First-principles data

At the r2SCAN level, tetragonal Be$_{2}$CoSi$_{3}$ (I4cm) shows a volume of the conventional unit cell (Z = 4) of 283.2 Å³.
According to PBEsol, cubic Na$_{2}$KSb (Fm-3m) has a volume of the conventional unit cell of 454.1 Å³ and a number of atoms in the cell of 16.